Simulation summary

When HfSb2 (space group Pnnm) is calculated with r²SCAN, the modulus of rigidity (G) is 53.7 GPa, the elastic modulus is 134 GPa, the Poisson's ratio σ is 0.25, the density is 9.61 g/cc, the incompressibility K is 88.9 GPa and the universal elastic anisotropy index is 0.10.

When AgAlSiSe4 (space group I-4) is calculated with r²SCAN+rVV10, the modulus of rigidity (G) is 20.3 GPa, the elastic modulus is 52.4 GPa, the Poisson's ratio σ is 0.29, the density is 4.70 g/cc, the incompressibility K is 41.2 GPa and the universal elastic anisotropy index is 1.2.